DFT results

We ran r²SCAN on Y2RuPdGa4 (Amm2) and found that its average Bader volume of Y is 15.3 Å³, its average Bader volume of Ru is 22.1 Å³, its average Bader volume of Pd is 21.5 Å³ and its average Bader volume of Ga is 18.0 Å³.
We ran r²SCAN on LaPdGeSi2 (I4mm) and found that its average Bader volume of La is 21.4 Å³, its average Bader volume of Pd is 20.6 Å³, its average Bader volume of Ge is 19.8 Å³ and its average Bader volume of Si is 16.8 Å³.
When Pd12Ga3Al (P4/mmm) is calculated with r²SCAN, the average Bader volume of Pd is 15.9 Å³, the average Bader volume of Ga is 11.9 Å³ and the average Bader volume of Al is 7.0 Å³.
When SrFe12B6 (R-3m) is calculated with r²SCAN, the average Bader volume of Sr is 16.2 Å³, the average Bader volume of Fe is 10.9 Å³ and the average Bader volume of B is 9.6 Å³.
When W5Al (Cmmm) is calculated with r²SCAN, the average Bader volume of W is 17.3 Å³ and the average Bader volume of Al is 7.6 Å³.
When Sc4Ni3Pt2 (C2/m) is calculated with r²SCAN, the average Bader volume of Sc is 10.7 Å³, the average Bader volume of Ni is 16.8 Å³ and the average Bader volume of Pt is 26.6 Å³.
When Ta5Mn (C2/m) is calculated with r²SCAN, the average Bader volume of Ta is 17.2 Å³ and the average Bader volume of Mn is 14.8 Å³.
When Ba3Mg4Ag4 (Immm) is calculated with r²SCAN, the average Bader volume of Ba is 29.9 Å³, the average Bader volume of Mg is 12.7 Å³ and the average Bader volume of Ag is 43.8 Å³.
We ran r²SCAN on BaAu6Ge4 (P1) and found that its average Bader volume of Ba is 25.2 Å³, its average Bader volume of Au is 23.6 Å³ and its average Bader volume of Ge is 18.1 Å³.
We ran r2SCAN+rVV10 on UTi3S8 (C2/m) and found that its average Bader volume of U is 17.9 Å³, its average Bader volume of Ti is 9.0 Å³ and its average Bader volume of S is 26.8 Å³.
When YbAu2 (I4/mmm) is calculated with r²SCAN, the average Bader volume of Yb is 14.7 Å³ and the average Bader volume of Au is 23.9 Å³.
When Sc2SbP (P6_3/mmc) is calculated with r²SCAN, the average Bader volume of Sc is 11.4 Å³, the average Bader volume of Sb is 35.9 Å³ and the average Bader volume of P is 29.4 Å³.
We ran r²SCAN on TaON (I41md) and found that its average Bader volume of Ta is 9.8 Å³, its average Bader volume of O is 14.0 Å³ and its average Bader volume of N is 15.4 Å³.
We ran r²SCAN on YCo4Sn2Ge4 (I-42m) and found that its average Bader volume of Y is 15.4 Å³, its average Bader volume of Co is 13.0 Å³, its average Bader volume of Sn is 20.2 Å³ and its average Bader volume of Ge is 17.7 Å³.
When HfNiPdZn (I-4m2) is calculated with r²SCAN, the average Bader volume of Hf is 12.9 Å³, the average Bader volume of Ni is 14.4 Å³, the average Bader volume of Pd is 18.4 Å³ and the average Bader volume of Zn is 13.2 Å³.
We ran r²SCAN on SrNi4P3 (P4/mmm) and found that its average Bader volume of Sr is 18.1 Å³, its average Bader volume of Ni is 11.5 Å³ and its average Bader volume of P is 18.6 Å³.
When NbCuGa2 (P4/mmm) is calculated with r²SCAN, the average Bader volume of Nb is 14.9 Å³, the average Bader volume of Cu is 13.7 Å³ and the average Bader volume of Ga is 15.0 Å³.
We ran r²SCAN on La2Co3RhAs4 (P-4m2) and found that its average Bader volume of La is 20.0 Å³, its average Bader volume of Co is 13.0 Å³, its average Bader volume of Rh is 18.2 Å³ and its average Bader volume of As is 18.6 Å³.
We ran r²SCAN on Ba8Y3Pt4O18 (Pm-3m) and found that its average Bader volume of Ba is 25.8 Å³, its average Bader volume of Y is 11.5 Å³, its average Bader volume of Pt is 22.2 Å³ and its average Bader volume of O is 13.4 Å³.
When CaCeAs2 (R-3m) is calculated with r2SCAN+rVV10, the average Bader volume of Ca is 14.4 Å³, the average Bader volume of Ce is 20.4 Å³ and the average Bader volume of As is 35.1 Å³.
We ran r²SCAN on KAc2NbO6 (C2/m) and found that its average Bader volume of K is 19.0 Å³, its average Bader volume of Ac is 21.9 Å³, its average Bader volume of Nb is 10.6 Å³ and its average Bader volume of O is 16.0 Å³.
We ran r²SCAN on YPd6Au6 (Immm) and found that its average Bader volume of Y is 15.1 Å³, its average Bader volume of Pd is 15.4 Å³ and its average Bader volume of Au is 20.2 Å³.
We ran r²SCAN on La6Mg3Zn (P2_1/m) and found that its average Bader volume of La is 33.1 Å³, its average Bader volume of Mg is 28.0 Å³ and its average Bader volume of Zn is 30.8 Å³.
We ran r2SCAN+rVV10 on AgHg2I (R3m) and found that its average Bader volume of Ag is 23.3 Å³, its average Bader volume of Hg is 33.9 Å³ and its average Bader volume of I is 43.8 Å³.
When indium thioiodide (InSI) (P2_1/c) is calculated with r2SCAN+rVV10, the average Bader volume of In is 18.4 Å³, the average Bader volume of S is 30.5 Å³ and the average Bader volume of I is 47.0 Å³.
When Na2LiPaS4 (P2/m) is calculated with r²SCAN, the average Bader volume of Na is 9.3 Å³, the average Bader volume of Li is 3.9 Å³, the average Bader volume of Pa is 18.7 Å³ and the average Bader volume of S is 33.2 Å³.
When SnNbS2 (P-6m2) is calculated with r²SCAN, the average Bader volume of Sn is 25.3 Å³, the average Bader volume of Nb is 13.2 Å³ and the average Bader volume of S is 21.4 Å³.
When SrCuW2O8 (P-1) is calculated with r2SCAN+U, the average Bader volume of Sr is 17.7 Å³, the average Bader volume of Cu is 11.2 Å³, the average Bader volume of W is 9.1 Å³ and the average Bader volume of O is 14.5 Å³.
When Ta7Nb5 (Cmmm) is calculated with r²SCAN, the average Bader volume of Ta is 18.5 Å³ and the average Bader volume of Nb is 17.4 Å³.
When Tl4PuS4 (C2/m) is calculated with r2SCAN+rVV10, the average Bader volume of Tl is 30.0 Å³, the average Bader volume of Pu is 19.0 Å³ and the average Bader volume of S is 27.3 Å³.
When MgNiAu6 (P4/mmm) is calculated with r²SCAN, the average Bader volume of Mg is 5.5 Å³, the average Bader volume of Ni is 11.8 Å³ and the average Bader volume of Au is 19.1 Å³.
We ran r²SCAN on IrCu5 (C2/m) and found that its average Bader volume of Ir is 16.6 Å³ and its average Bader volume of Cu is 11.1 Å³.